Calculated properties

We ran r²SCAN on La2InSi in Fm-3m, #225 (constrained to the La2InGa lattice) and found that its average nearest-neighbor distance is 3.353 Å and its average Si-site bond length (8 nearest neighbors) is 3.353 Å. When Tl2Ag2USe4 in C2/m is calculated with r2SCAN+rVV10, the E_hull is 14 meV/atom, the energy of cohesion is 3.85 eV atom⁻¹, the D_calc is 8.26 g cm⁻³ and the SOC-corrected formation energy is -0.725 eV atom⁻¹.